Calculated properties

With rVV10, we obtain for C22H19NOSe in P1 a frequency of the lowest Γ-point optical mode (negative values denote imaginary frequencies) of 44.13 cm-1. With r²SCAN, we obtain for AsGaY2 in Cmcm a calculated energy band gap of 0.00 eV. With r²SCAN, we obtain for PdRuSb2Zr2 in I-42d a Ru quadrupolar coupling constant C_Q (absolute value) of 6.60 MHz, a highest zero-field quadrupole resonance frequency of the Ru nuclei of 1.98 MHz, an electric field gradient (EFG) V_zz at antimony nuclei of -5.46 ×10²¹ V/m², an EFG asymmetry parameter η at the Sb site of 0.80, a Sb quadrupolar coupling constant C_Q (absolute value) of 71.6 MHz and a highest zero-field quadrupole resonance frequency of the Sb nuclei of 19.6 MHz. Calculations on YbCmO4 in R-3m with r²SCAN yield an Im ε_inter at ħω = 3 eV of 2.2 and an Im ε_inter at ħω = 5 eV of 2.1. Calculations on Ag6SeSF2 in P1 with r²SCAN yield a bulk modulus K of 46 GPa. With GGA-PBEsol, we obtain for Ti4InO3 in P63/mmc a bulk modulus K of 184 GPa. With r2SCAN+U, we obtain for MgMo2O10P2 in P-1 (for T = 300 K) a median mean free path (MFP) of heat-conducting phonons of 19 nm, a median group speed of heat-conducting phonon modes of 3.5 km s⁻¹ and a median phonon lifetime (heat-carrying modes) of 5.7 ps. Calculations on AmLi3S3 in R-3 with r²SCAN yield an ω_p of 0.68 eV, a root mean square (RMS) electron velocity on the Fermi surface of 1.40 ×10⁵ m/s, a ρλ of 161 ×10⁻¹⁶ Ω m², a lowest Drude plasma frequency of 0.67 eV, a largest intraband plasma frequency of 0.71 eV and a ρ × λ (best axis) of 147 ×10⁻¹⁶ Ω m². Calculations on Cu2S3Si in Imm2 with GGA-PBEsol yield a heat of formation of -0.49 eV/atom. Calculations on Ca2Rh2Sb in C2/c with r²SCAN yield an unscreened plasma energy of the conduction electrons of 2.47 eV, a lowest bare plasma energy over all polarisations of 1.67 eV, a ħω of the lowest plasmon of 12.06 eV, a plasmonic figure of merit −ε′/ε″ at 633 nm of 0.06, a solar energy absorption of an opaque layer of 47 % and a visible transmittance T_vis at a film thickness of 10 nm of 31 %. Calculations on Ca3In2Zn in Cmmm with r²SCAN yield an Im ε_inter at ħω = 3 eV of 7.9 and an Im ε_inter at ħω = 5 eV of 4.5. With vdW-DF3-opt1, we obtain for HgSnGaF6 in P3 a calculated energy band gap of 0.00 eV. Calculations on the (011) surface of Sc2ZrN in Immm (ending in half a plane of Zr over Sc) with r²SCAN yield an average surface stress (f_xx + f_yy)/2 (positive in tension) of 1.2 N/m. With r2SCAN with HSE06 band edges, we obtain for a substitutional Mg impurity at the Li site (Mg_{Li}) in Li4O5U in I4/m (Δμ at the growth limit of lowest defect ΔH_f) a formation energy (charge +1, Fermi level at VBM) of -2.48 eV and a formation energy (charge 0, Fermi level at VBM) of 0.38 eV. Calculations on AgCl4K in C2/c with r2SCAN+rVV10 shifted to the HSE06 gap yield a calculated onset–gap separation (E_onset − E_gap) of 0.07 eV, a photon energy at which the direct absorption coefficient reaches 10 μm⁻¹ of 2.20 eV, a linear absorption coefficient (direct transitions, 589 nm) of 0.00 per μm and a theoretical maximum power conversion efficiency of a 0.5 μm thick solar cell from direct absorption of 18.6 %. Calculations on amorphous As30Ge19S36.2Se14.8 with r2SCAN+D3 (remark: a learned potential made the glass) yield an energy of formation of -0.124 eV/atom.